DFT results

Cd<sub>2</sub>Zn<sub>2</sub>SF<sub>6</sub> (space group Fd-3m, No. 227) by r2SCAN -> shortest Zn–F bond length 2.06 Å, shortest Cd–S bond length 2.33 Å
LaNbO<sub>4</sub> (space group Cmc2<sub>1</sub>, No. 36), at 300 K by r2SCAN -> cubic-to-harmonic force ratio in percent at classical thermal displacements 15
ZnAuAg<sub>3</sub> (space group Cm, No. 8), Cm order with 100% unlike pairs by AM05 -> electronic density of states near the Fermi level (within about 0.4 eV) 0.262 states/eV per atom
Pt<sub>2</sub>GeSi (space group Pmc2<sub>1</sub>, No. 26) by HSE06 -> electronic density of states near the Fermi level (within about 0.4 eV) 0.205 states/eV per atom
Be<sub>2</sub>STe (space group I-42d, No. 122), +1.2% biaxial strain in the (001) plane by GAM -> minimum optical phonon frequency ω<sub>min</sub> at the Γ point (imaginary modes negative) 122.1 1/cm, average electronic part of the relative permittivity 6.464, orientationally averaged refractive index in the long-wavelength limit 2.542, double refraction (n<sub>e</sub> − n<sub>o</sub>) -0.012
tetragonal BiFeO<sub>3</sub> by r2SCAN+U -> D<sub>calc</sub> 7.83 g/cc, energy relative to the most stable decomposition products 19 meV per atom; vs observed: BiFeO3 (R3c): density = 8.39 g/cm³ (polycrystal, X-ray)
Ca<sub>2</sub>RhAl<sub>3</sub> (space group P6<sub>3</sub>/mmc, No. 194) by r2SCAN -> wavelength at the reflectance minimum 530 nm, reflectance at the dip 52 %
Pd<sub>7</sub>Au<sub>2</sub> (space group P-31m, No. 162) by r2SCAN -> Drude plasma frequency 5.69 eV, root-mean-square Fermi velocity 4.33 ×10⁵ m/s, ρλ 8.58 ×10⁻¹⁶ Ω m², minimum plasma frequency 5.66 eV, maximum plasma frequency 5.71 eV, ρλ product along the best axis 8.42 ×10⁻¹⁶ Ω m²
Cs<sub>2</sub>CuCl<sub>7</sub> (space group I4/mmm, No. 139) by r2SCAN+rVV10 -> absolute value of eQV_zz/h at the copper nucleus 62.9 MHz, highest-frequency Cu NQR line 31.5 MHz
Lu<sub>2</sub>TiO<sub>5</sub> (space group C2/c, No. 15), electrons by r2SCAN + SOC -> max. power factor/τ (T = 300 K) 12 ×10¹⁰ W/(m K² s), max. power factor/τ (T = 600 K) 19 ×10¹⁰ W/(m K² s), max. power factor/τ (T = 900 K) 21 ×10¹⁰ W/(m K² s)
(111) AgMn<sub>2</sub>InTe<sub>4</sub> surface (space group I-42m, No. 121) by r2SCAN+rVV10 -> surface energy γ 0.5 J/m^2
HfNb2TaN4 (space group P3m1) by PBEsol -> formation energy from the elements -1.4 eV/atom
MoFeCo<sub>6</sub> (space group P4/mmm, No. 123) by r2SCAN -> interband contribution to ε<sub>2</sub> at 0.5 eV 61, interband contribution to ε<sub>2</sub> at 0.75 eV 59, interband contribution to ε<sub>2</sub> at 1 eV 55, interband contribution to ε<sub>2</sub> at 1.25 eV 63, interband contribution to ε<sub>2</sub> at 1.5 eV 58, interband contribution to ε<sub>2</sub> at 2 eV 39
RuRh<sub>5</sub>Ga<sub>6</sub> (space group Immm, No. 71) by r2SCAN -> real part of the dielectric function at 633 nm 6.5, imaginary relative permittivity (2nk) at 633 nm 18
Sc<sub>5</sub>Te (space group P4/mmm, No. 123) by r2SCAN+rVV10 -> formation energy from the elements -0.4 eV/atom
TiV<sub>3</sub>S<sub>5</sub>Te<sub>3</sub> (space group P3m1, No. 156) by r2SCAN+D3(BJ) -> volume 21 Å³/atom